Computed values

WC predicts that bcc wolfram has a volume of the conventional unit cell (2 atoms) of 31.57 Å³.
r2SCAN+rVV10 gives Pd1 Rh2 Se4 in Fd3̄m, no. 227 a volume of the unit cell of 1110 Å³ and a number of formula units Z of 8.
PET-OMAD-S (machine-learned potential) gives F1 Li2 O2 Sc1 in P3̄m1, no. 164 a cell volume (6 atoms) of 57.33 Å³.
PBEsol gives Al1 Ga7 N8 in P3m1, no. 156 a cell volume of 180.2 Å³ and a number of formula units Z of 1.
r2SCAN predicts that Ca4 H14 Mg3 in P6̄2m, no. 189 has a unit cell volume (21 atoms) of 228.5 Å³.
vdW-DF-cx gives CaWO4 in P2/c a unit cell volume (Z = 2) of 151.1 Å³.
r2SCAN+D4 predicts that Pt3As2Se9 in P31m has a volume of the unit cell of 358.1 Å³ and a number of atoms in the cell of 14.
r2SCAN gives La7 Nb24 O72 Y1 in Cm, no. 8 a unit cell volume of 2914 Å³ and a number of formula units Z of 2.
PBEsol gives Ag2 Ba1 Se4 Sn1 in P4̄2c, no. 112 a cell volume V (Z = 2) of 424.8 Å³.
rigid-ion Morse (force field) gives Al1 O7 Sc1 Si2 in C2, no. 5 a cell volume V of 235.8 Å³ and a number of formula units Z of 2.
r2SCAN predicts that LaPdSb2 in P4/nmm has a unit cell volume of 208.2 Å³ and a number of formula units Z of 2.
r2SCAN gives Ca1 Nb1 O6 Sb1 in Cm, no. 8 a unit cell volume of 249.0 Å³ and a number of atoms in the cell of 18.
rev-vdW-DF2 predicts that tetrafluorogermane (GeF₄) in I4̄3m, no. 217 (remark: doubtful: two programs disagree under rev-vdW-DF2) has a cell volume (10 atoms) of 157.5 Å³.
r2SCAN predicts that A15 Mo₃Ge in Pm3̄n, no. 223 has a volume of the conventional unit cell of 120.2 Å³ and a number of formula units Z of 2.
PET-OMAD-S (machine-learned potential) predicts that Ag1 Cd2 Zn1 in Pm, no. 6 has a volume of the conventional unit cell (4 atoms) of 71.34 Å³.
r2SCAN gives Cl1 F4 La1 Rb2 in P4/mmm, no. 123 a cell volume of 171.9 Å³, a number of atoms in the cell of 8 and a volume per atom of 21.49 Å³.